crystal  method  Ti spin moment [μ_B]
α-TiPt  DFT (PBEsol)  0.00